Calculated properties

Al2Cd in I4/mmm, #139; PET-OMAD-S (machine-learned potential); conventional cell volume (6 atoms): 108.8 Å³
Rh4Cu6NiRu in P-1; r2SCAN; conventional cell volume (Z = 1): 149.6 Å³
V12MoSi3 in Pmmm, #47; r2SCAN; conventional cell volume (16 atoms): 209.1 Å³
SrRh2Ge2 in I4/mmm; PBE; conventional cell volume: 195.6 Å³; number of formula units Z: 2; volume per atom: 19.56 Å³
TcH2Br6 in C2/c; r²SCAN+rVV10; conventional cell volume (Z = 4): 936.7 Å³
AlTiTaN4 in Imma, #74; r2SCAN; conventional cell volume: 918.1 Å³; number of atoms in the cell: 84; volume per atom: 10.93 Å³
Mg4ZnGa in P4/mmm, #123; PBEsol; conventional cell volume: 117.2 Å³; number of formula units Z: 1; volume per atom: 19.54 Å³
Ca2CdI2Br4 in C2/m; SevenNet-l3i5+D3(BJ) (machine-learned potential); conventional cell volume (Z = 2): 605.2 Å³; volume per atom: 33.62 Å³